We ran rSCAN on Pd6GeSi2 (space group P-6) and found that its conventional cell volume (9 atoms) is 130.0 Å³.
When Pd$_{3}$W (space group P6$_{3}$/mmc, no. 194) is calculated with DFT-PBEsol, the unit-cell volume is 116.9 Å³ and the number of formula units Z is 2.
We ran DFT-PBEsol on Al4GaN5 (space group R-3m) and found that its unit cell volume (hexagonal axes) is 255.1 Å³, its number of formula units Z is 3 and its volume per atom is 8.502 Å³.
When Ca$_{3}$Ga$_{2}$O$_{6}$ (space group I4/mmm, no. 139) is calculated with DFT-PBEsol, the volume of the conventional unit cell (22 atoms) is 268.5 Å³.
We ran HSE06+D3(BJ) on Se$_{6}$Ti$_{2}$V (space group R$\bar{3}$, no. 148) and found that its cell volume V (hexagonal axes) is 534.6 Å³ and its number of formula units Z is 3.
We ran MACE-MPA-0 (machine-learned potential) on AlPO$_{4}$ (aluminum phosphate) (space group P2$_{1}$, no. 4) and found that its conventional cell volume (12 atoms) is 196.3 Å³ and its volume per atom is 16.36 Å³.
We ran DFT-PBEsol on O$_{6}$Ru$_{2}$Sr (space group P6$_{3}$/mcm, no. 193) and found that its unit-cell volume is 243.1 Å³ and its number of formula units Z is 2.
We ran r2SCAN+U on CaCoLu$_{4}$O$_{8}$ (space group Pmc2$_{1}$, no. 26) and found that its conventional cell volume (Z = 2) is 351.7 Å³ and its volume per atom is 12.56 Å³.
When AlCo$_{2}$Si$_{2}$ (space group P$\bar{3}$m1, no. 164) is calculated with DFT-PBEsol, the volume of the conventional unit cell is 60.20 Å³ and the number of atoms in the cell is 5.
When RuNi4Al5 (space group P4/mmm) is calculated with DFT-r2SCAN, the unit cell volume (Z = 1) is 121.0 Å³.
We ran PET-MAD-S 1.6 (machine-learned potential) on Ag$_{2}$PbO$_{2}$ (silver plumbite) (space group C2/c, no. 15) and found that its volume of the unit cell is 353.4 Å³ and its number of formula units Z is 4.
We ran DFT-r2SCAN on LaPtIn (space group P-62m) and found that its volume of the unit cell is 216.1 Å³ and its number of atoms in the cell is 9.
When AlKTe$_{2}$ (space group C2/c, no. 15) is calculated with DFT-PBEsol, the unit cell volume (16 atoms) is 566.8 Å³ and the volume per atom is 35.43 Å³.
When Ca5Ti2N6 (space group P-1) is calculated with DFT-r2SCAN, the unit cell volume (Z = 2) is 389.5 Å³ and the volume per atom is 14.98 Å³.
When HfNa$_{2}$O$_{6}$S (space group R$\bar{3}$, no. 148) is calculated with DFT-HSE06, the unit cell volume (hexagonal axes) is 299.9 Å³ and the number of atoms in the cell is 30.
When La$_{2}$Pd$_{2}$Si (space group Immm, no. 71) is calculated with PET-OMAD-S (machine-learned potential), the cell volume V is 215.5 Å³, the number of formula units Z is 2 and the volume per atom is 21.55 Å³.
When HfWO5 (space group Cc) is calculated with r2SCAN+rVV10, the unit-cell volume is 348.9 Å³ and the number of atoms in the cell is 28.
When Br$_{6}$Cl$_{4}$MoNb (space group P1, no. 1) is calculated with r2SCAN+U+rVV10, the unit cell volume (Z = 1) is 341.9 Å³ and the volume per atom is 28.49 Å³.
When As$_{2}$In$_{2}$Sr (space group P6$_{3}$/mmc, no. 194) is calculated with DFT-HSE06, the unit cell volume (Z = 2) is 284.9 Å³ and the volume per atom is 28.49 Å³.
When bcc Fe (space group Im-3m) is calculated with LAK (remark: doubtful), the unit cell volume (2 atoms) is 25.17 Å³.
We ran DFT-PBEsol on SrTa$_{2}$O$_{6}$ (strontium metatantalate) (space group P4/mmm, no. 123) and found that its unit cell volume (9 atoms) is 123.2 Å³ and its volume per atom is 13.69 Å³.
When CaF$_{2}$ (calcium fluoride) (space group P$\bar{6}$2m, no. 189) is calculated with DFT-PBE, the cell volume is 113.9 Å³ and the number of formula units Z is 3.
When BaO$_{6}$PbTi$_{2}$ (space group P4mm, no. 99) is calculated with WC (remark: doubtful: it relaxed to a cell whose proportions differ from the given one's by over 8%), the unit cell volume (Z = 1) is 124.9 Å³.
When H$_{4}$Li$_{2}$Mg (space group Cmmm, no. 65) is calculated with r2SCAN+rVV10, the cell volume V is 140.1 Å³ and the number of atoms in the cell is 14.
We ran SCC-DFTB (tight binding) on hexagonal diamond Si (space group P63/mmc) and found that its volume of the unit cell is 81.48 Å³ and its number of atoms in the cell is 4.
We ran r2SCAN+rVV10 on C$_{16}$H$_{13}$ClN$_{2}$O$_{3}$ (space group Cc, no. 9) and found that its unit cell volume is 1364 Å³ and its number of formula units Z is 4.
When Ge$_{2}$Ru (space group I4/mcm, no. 140) is calculated with DFT-PBEsol, the unit cell volume is 183.6 Å³ and the number of atoms in the cell is 12.
We ran DFT-r2SCAN on GaLi$_{2}$Rh (space group F$\bar{4}$3m, no. 216) and found that its volume of the unit cell (Z = 4) is 209.8 Å³ and its volume per atom is 13.11 Å³.
When CsKPRb (space group F$\bar{4}$3m, no. 216) is calculated with PBEsol+D3, the volume of the unit cell is 528.1 Å³ and the number of formula units Z is 4.
We ran DFT-r2SCAN on B$_{4}$MgNb$_{2}$ (space group Immm, no. 71) and found that its unit-cell volume (Z = 2) is 147.6 Å³.
We ran r2SCAN+rVV10 on K$_{7}$Pt$_{4}$(CN)$_{16}$·6H$_{2}$O (space group P$\bar{1}$, no. 2) and found that its volume of the unit cell (61 atoms) is 869.9 Å³.
When NiO$_{3}$V (space group C2, no. 5) is calculated with r2SCAN+U, the unit cell volume is 196.4 Å³ and the number of atoms in the cell is 20.